Calculated properties

r²SCAN gives As2 Sc3 Se1 (Immm) a cell volume of 245.5 Å³ and a number of formula units Z of 2.

LDA gives Hg3 S1 Te3 Zn1 (Amm2) a cell volume of 476.6 Å³ and a number of atoms in the cell of 16.

PBEsol gives Au1 Fe4 Zr1 (F-43m) a cell volume of 317.9 Å³ and a number of formula units Z of 4.

r²SCAN+rVV10 predicts that MgGeSb2 (I-42d) has a cell volume of 496.6 Å³ and a number of formula units Z of 4.

optB86b-vdW gives In1 K1 O6 Te2 (Pnma) a cell volume of 635.6 Å³ and a number of formula units Z of 4.

r²SCAN gives Ac2 Li1 Np1 S6 (P21/c) a cell volume of 494.8 Å³ and a number of formula units Z of 2.

PET-OMat-S+D3(BJ) (machine-learned potential) predicts that Li3ClI2 (Imm2) has a cell volume of 319.4 Å³, a number of formula units Z of 2 and a volume per atom of 26.61 Å³.

PET-MAD-S 1.6 (machine-learned potential) gives ZrC (P63/mmc) a cell volume (4 atoms) of 55.70 Å³.